At the r2SCAN level, YV₃O₉ (P2₁/m) shows a BTE-calculated LTC along the a axis at 300 K using r2SCAN of 1.69 W/(m·K), a component of the lattice thermal conductivity tensor along b at 300 K (DFT-r2SCAN, BTE) of 2.87 W/(m·K), a κ_L,c(300 K) from DFT (r2SCAN) + phonon BTE of 1.99 W/(m·K), a phonon MFP at 50% of cumulative κ_L at 300 K from the Boltzmann transport equation with r2SCAN of 5.6 nm, a mean κ_lat at 300 K with no phonon–isotope scattering (r2SCAN phonon BTE) of 2.15 W/(m·K) and a proportion of heat-carrying phonon scattering due to four-phonon interactions in an r2SCAN BTE calculation at 300 K of 12.0 %.
At the r2SCAN level, LuMn₂O₅ (Pbam) (remark: without scattering by spins) shows a BTE-calculated LTC along the a axis at 300 K using r2SCAN of 5.80 W/(m·K), a component of the lattice thermal conductivity tensor along b at 300 K (DFT-r2SCAN, BTE) of 7.87 W/(m·K), a κ_L,c(300 K) from DFT (r2SCAN) + phonon BTE of 9.66 W/(m·K), a mean κ_lat at 300 K with no phonon–isotope scattering (r2SCAN phonon BTE) of 7.82 W/(m·K) and a maximum directional lattice thermal conductivity at 300 K from the Boltzmann transport equation with r2SCAN of 9.66 W/(m·K).
At the r2SCAN level, Ti₆Ga₂O (Fm3̄m) shows a BTE-calculated LTC along the a axis at 300 K using r2SCAN of 12.88 W/(m·K), a component of the lattice thermal conductivity tensor along b at 300 K (DFT-r2SCAN, BTE) of 12.88 W/(m·K), a κ_L,c(300 K) from DFT (r2SCAN) + phonon BTE of 12.88 W/(m·K), a phonon MFP at 50% of cumulative κ_L at 300 K from the Boltzmann transport equation with r2SCAN of 24.2 nm, a mean κ_lat at 300 K with no phonon–isotope scattering (r2SCAN phonon BTE) of 13.34 W/(m·K) and a proportion of heat-carrying phonon scattering due to four-phonon interactions in an r2SCAN BTE calculation at 300 K of 4.8 %.
At the r2SCAN level, LuAlO3 (Pnma) shows a BTE-calculated LTC along the a axis at 300 K using r2SCAN of 10.37 W/(m·K), a component of the lattice thermal conductivity tensor along b at 300 K (DFT-r2SCAN, BTE) of 11.55 W/(m·K), a κ_L,c(300 K) from DFT (r2SCAN) + phonon BTE of 11.40 W/(m·K), a phonon MFP at 50% of cumulative κ_L at 300 K from the Boltzmann transport equation with r2SCAN of 93.0 nm, a mean κ_lat at 300 K with no phonon–isotope scattering (r2SCAN phonon BTE) of 11.14 W/(m·K) and a proportion of heat-carrying phonon scattering due to four-phonon interactions in an r2SCAN BTE calculation at 300 K of 5.8 %. As measured, LuAlO3 (Pnma) has a thermal conductivity of 11 W/(m K) (perovskite, 298 K, undoped, average of literature values) and a thermal conductivity of 11 W/(m K) (perovskite, single crystal, 298 K, undoped, approximate average of literature data).
At the r2SCAN level, alpha-Ga₄GeO₈ shows a BTE-calculated LTC along the a axis at 300 K using r2SCAN of 9.36 W/(m·K), a component of the lattice thermal conductivity tensor along b at 300 K (DFT-r2SCAN, BTE) of 22.55 W/(m·K), a κ_L,c(300 K) from DFT (r2SCAN) + phonon BTE of 12.29 W/(m·K), a phonon MFP at 50% of cumulative κ_L at 300 K from the Boltzmann transport equation with r2SCAN of 55.8 nm, a mean κ_lat at 300 K with no phonon–isotope scattering (r2SCAN phonon BTE) of 15.20 W/(m·K) and a proportion of heat-carrying phonon scattering due to four-phonon interactions in an r2SCAN BTE calculation at 300 K of 4.4 %.
According to r2SCAN+rVV10, Ag₂ZnIn₂S₅ (Cm) has a BTE-calculated LTC along the a axis at 300 K using r2SCAN of 0.93 W/(m·K), a component of the lattice thermal conductivity tensor along b at 300 K (DFT-r2SCAN, BTE) of 1.69 W/(m·K), a κ_L,c(300 K) from DFT (r2SCAN) + phonon BTE of 0.81 W/(m·K), a phonon MFP at 50% of cumulative κ_L at 300 K from the Boltzmann transport equation with r2SCAN of 9.5 nm, a mean κ_lat at 300 K with no phonon–isotope scattering (r2SCAN phonon BTE) of 1.16 W/(m·K) and a proportion of heat-carrying phonon scattering due to four-phonon interactions in an r2SCAN BTE calculation at 300 K of 31.7 %.
According to r2SCAN+rVV10, Ba2Ge2Te5 (Pna21) has a BTE-calculated LTC along the a axis at 300 K using r2SCAN of 0.80 W/(m·K), a component of the lattice thermal conductivity tensor along b at 300 K (DFT-r2SCAN, BTE) of 0.78 W/(m·K), a κ_L,c(300 K) from DFT (r2SCAN) + phonon BTE of 0.90 W/(m·K), a phonon MFP at 50% of cumulative κ_L at 300 K from the Boltzmann transport equation with r2SCAN of 25.3 nm, a mean κ_lat at 300 K with no phonon–isotope scattering (r2SCAN phonon BTE) of 0.83 W/(m·K) and a proportion of heat-carrying phonon scattering due to four-phonon interactions in an r2SCAN BTE calculation at 300 K of 5.8 %.
At the r2SCAN level, GaSiO₃ (P3̄1m) shows a BTE-calculated LTC along the a axis at 300 K using r2SCAN of 49.70 W/(m·K), a component of the lattice thermal conductivity tensor along b at 300 K (DFT-r2SCAN, BTE) of 49.70 W/(m·K), a κ_L,c(300 K) from DFT (r2SCAN) + phonon BTE of 30.01 W/(m·K), a phonon MFP at 50% of cumulative κ_L at 300 K from the Boltzmann transport equation with r2SCAN of 295.7 nm, a mean κ_lat at 300 K with no phonon–isotope scattering (r2SCAN phonon BTE) of 43.72 W/(m·K) and a proportion of heat-carrying phonon scattering due to four-phonon interactions in an r2SCAN BTE calculation at 300 K of 2.1 %.